First-principles data

[r2SCAN with HSE06 band edges] α-Ga2O3(0001)–NbN interface (remark: this method failed its lab check): electron barrier = 0.43 eV, hole barrier = 4.19 eV
[r2SCAN with HSE06 band edges] c-BN(001)–TaPd3 interface (remark: this method failed its lab check): electron barrier = 3.08 eV, hole barrier = 2.70 eV
[r2SCAN+rVV10 with HSE06 band edges] I4/mmm Gd2BiO2(101) on Pna21 ZnSiN2(010) (remark: this method failed a lab check: a barrier's change between two metals on one substrate; 4f levels left out): electron barrier = 1.63 eV, hole barrier = 3.25 eV
[r2SCAN+rVV10 with HSE06 band edges] film of TiO(20-1) [C2/m] on CdSe(110) [F-43m] (remark: this method failed a lab check: a barrier's change between two metals on one substrate): electron barrier = -0.372 eV, hole barrier = 1.76 eV
[r2SCAN with HSE06 band edges] AlAs(110)–LaSi interface (remark: this method failed a lab check: a barrier's change between two contacts on one III–V crystal; this method failed a lab check: a barrier's change between two nitrides or other such compounds on Si or Ge): electron barrier = 1.25 eV, hole barrier = 0.75 eV
[r2SCAN with HSE06 band edges] ScRu on GaN(000-1) (remark: this method failed its lab check): electron barrier = 0.74 eV, hole barrier = 2.41 eV
[r2SCAN with HSE06 band edges] Si(110)–Cu interface: electron barrier = 0.44 eV, hole barrier = 0.68 eV [experiment: Cu on Si: Schottky barrier for electrons 0.58 eV (n-type, typical value), Schottky barrier for holes 0.46 eV (p-type)]
[r2SCAN+rVV10 with HSE06 band edges] I4/mcm CuAl2(110) on R-3c Ga2O3(0001) (remark: this method failed a lab check: a barrier's change between two metals on one substrate): electron barrier = -0.0328 eV, hole barrier = 4.67 eV
[r2SCAN+rVV10 with HSE06 band edges] film of Fe(100) [Im-3m] on SiC2N4(100) [Pn-3m] (remark: this method failed a lab check: a barrier's change between two metals on one substrate): electron barrier = 2.89 eV, hole barrier = 2.67 eV
[r2SCAN+rVV10 with HSE06 band edges] β-YF3-type YF3(010)/Fe(110) interface: electron barrier = 3.45 eV
[r2SCAN with HSE06 band edges] InGaAs2(001)–HfNi2Ga interface (remark: this method failed its lab check): electron barrier = -0.23 eV, hole barrier = 0.74 eV
[r2SCAN+rVV10 with HSE06 band edges] film of Fe3Si(100) [Fm-3m] on BaZrN2(001) [P4/nmm] (remark: this method failed a lab check: a barrier's change between two metals on one substrate): electron barrier = 0.07 eV, hole barrier = 1.91 eV
[r2SCAN+rVV10 with HSE06 band edges] P42/mnm RuO2(110) on Amm2 BaTiO3(100) (remark: this method failed a lab check: a barrier's change between two metals on one substrate): electron barrier = 1.69 eV, hole barrier = 1.83 eV
[r2SCAN+rVV10 with HSE06 band edges] film of Hf3Si2(110) [P4/mbm] on MoO3(100) [Pnma] (remark: this method failed a lab check: a barrier's change between two metals on one substrate): electron barrier = 0.12 eV, hole barrier = 3.08 eV
[r2SCAN with HSE06 band edges] Zr3Si2 on Si(001) (remark: this method failed its lab check): electron barrier = 0.18 eV, hole barrier = 0.94 eV
[r2SCAN+rVV10 with HSE06 band edges] M′-fergusonite-type YTaO4(−111)/Sn(100) interface: electron barrier = 1.48 eV